Simulation summary

C16H11NOS2 (space group P-1) / r2SCAN+rVV10 / cell volume per atom 10 Å^3/atom
Dy2PbO2 (space group I4/mmm, #139) / HSE (remark: 4f levels left out) / calculated band gap E_g 0.0 eV
IrCs2Cl2F4 (space group I4/mmm, #139) / r2SCAN+rVV10 shifted to the HSE06 gap / refractive index perpendicular to the c axis at 589 nm 1.70 / index of refraction for c-polarized light (589 nm) 1.84
SnZn4Pt3Sr2 (space group P-4m2, #115) / r²SCAN / calculated band gap with SOC 0.00 eV